Calculated properties

| formula | symmetry | case | functional | remark | result |
|---|---|---|---|---|---|
| Ag2HgGeTe2Se2 | C2, monoclinic | - | HSE06 | - | energy of formation -0.2 eV per atom |
| CsGd2F7 | Cmmm | - | r²SCAN | - | field gradient Vzz (Cs) -8.77 ×10²¹ V/m²; field gradient's asymmetry (Cs) 0.75; quadrupole coupling size (Cs) 0.728 MHz; highest NQR line (Cs) 0.147 MHz; field gradient Vzz (Gd) 6.77 ×10²¹ V/m²; field gradient's asymmetry (Gd) 0.41 |
| CoNiAl | I4mm, tetragonal | - | PBEsol | - | elastic constant C12 147.8 GPa; elastic constant C13 180.5 GPa; elastic constant C33 206.7 GPa; elastic constant C44 147.2 GPa; largest spin moment on one atom 0.632 μB; magnetocrystalline anisotropy (positive for an easy axis) -0.077 meV/atom |
| LiCePO | P4/nmm, tetragonal | - | r²SCAN | - | r2SCAN gap without the coupling 0.24 eV |
| Fe2NbTe3 | P2_1/m, monoclinic | - | r2SCAN+rVV10 | - | magnetisation 0.38 T; spin polarisation at Fermi level -44 % |
| K6InTe4Cl | P63mc | - | r2SCAN+rVV10 | - | mean phonon frequency (K) 102 cm-1; mean phonon frequency (In) 123 cm-1; mean phonon frequency (Te) 79 cm-1; mean phonon frequency (Cl) 123 cm-1 |
| Li2WO3(TeO3) | P2_1/c, monoclinic | - | PBE0 | - | calculated band gap 5.7 eV |
| Ti2Te3 | C2/m, monoclinic | (010) facet, 7.5 Å thick film | r2SCAN+SOC | doubtful: it includes the strain energy of another functional's geometry | surface energy 0.7 J/m² |
| IrSe2F | C2/m, monoclinic | - | r²SCAN | - | energy above hull 34 meV/atom; cohesive energy 4.07 eV/atom; density 8.16 g/cm³; formation energy with spin-orbit coupling -0.801 eV/atom |
| Cu9In2Ge | P4/mmm | - | WC | - | volume 13 Å³ per atom |
| LaEuAlO4 | I4mm, tetragonal | - | r²SCAN | - | volume 13 Å³ per atom |
| K2CdO2 | Pbcn, orthorhombic | - | r²SCAN | - | electron mass (along c) 0.38 m_e; electron mass (along b) 0.44 m_e; electron mass (along a) 0.47 m_e |